Computed values

r²SCAN+U run on CFeLi2O7P (P-1) finished: distance to the next valence band of its spin = 0.03 eV
r²SCAN+rVV10 shifted to the HSE06 gap run on Cs2NdTbTe4 (P-3m1) (remark: 4f levels left out) finished: computed onset above band gap = 0.74 eV, onset of direct absorption at 10 per μm = 2.77 eV, direct absorption at 589 nm = 0.00 per μm, efficiency of an ideal solar cell 0.5 μm thick by direct absorption = 6.7 %
DFT-r2SCAN run on GeMnPd (P-62m) finished: log moment slope with log volume = 0.55, hydrostatic bulk modulus = 115 GPa
r²SCAN+rVV10 run on CdMg4Te5 (P3m1) finished: vibrational free energy (50 K) = 26 meV/atom, vibrational free energy (100 K) = 19 meV/atom, vibrational free energy (200 K) = -6 meV/atom, vibrational free energy (298 K) = -43 meV/atom, vibrational free energy (600 K) = -198 meV/atom, vibrational free energy (1000 K) = -463 meV/atom
DFT-r2SCAN run on Cu2MgSe3SiTe (Cm) finished: lattice thermal conductivity in its best direction at 300 K by the Boltzmann equation in r2SCAN = 4.77 W/(m K)
DFT-r2SCAN run on CoMnCr4S8 (F-43m), at 600 K finished: frequency below which heat is carried in 100 nm grains (50%) = 79 cm-1, frequency below which heat is carried in 100 nm grains (90%) = 181 cm-1
r²SCAN+rVV10 run on C20H24Cd2Cl4N2O4 (P-1) finished: elastic constant (C45) = 1.3 GPa, elastic constant (C46) = -0.2 GPa, elastic constant (C56) = -0.5 GPa
r²SCAN+U run on CrMn3O8 (P63mc) finished: hole mass (in the ab plane) = 5.2 m_e, hole mass (along c) = 5.6 m_e